Calculated properties

crystal & symmetry & functional & remark & result \\
\hline
HfHgO$_3$ & R-3c, #167 & r2SCANh & - & magnetic moment per formula unit 0.00 μB \\
Co$_6$Ta$_7$C$_8$ & P6/m, #175 & GGA-PBE & - & magnetic moment 0.00 μB/formula unit \\
FeBaN & Cmcm, #63 & r²SCAN & - & total magnetization per formula unit 0.00 μB \\
SnRb$_2$As$_2$ & Ibam, #72 & r²SCAN & - & net moment 0.00 μB/formula unit \\
NiCaGe & Pnma, #62 & r²SCAN & - & magnetic moment 0.00 μB per formula unit \\
Cr$_3$GeN & P-42$_1$m, #113 & r²SCAN & - & total spin moment 0.00 μB/formula unit \\
inverse Heusler CoFe$_2$Si & F-43m, #216 & r²SCAN & - & total magnetization per formula unit 5.25 μB \\
Al$_4$Ga & Cmcm, #63 & r²SCAN & - & magnetic moment 0.00 μB per formula unit \\
MoNdBO$_6$ & P2$_1$, #4 & r2SCAN+rVV10 & 4f moments left out & net moment per formula unit 0.00 μB \\
InBiO$_2$ & P6$_3$/mmc, #194 & GGA-PBEsol & - & magnetic moment 0.00 μB/formula unit \\
Co$_3$BiO$_6$ & P1, #1 & r2SCAN+U & - & net magnetic moment 4.0 μB per formula unit \\
CdZnGe2O6 & R3 & r²SCAN & - & magnetic moment 0.00 μB per formula unit \\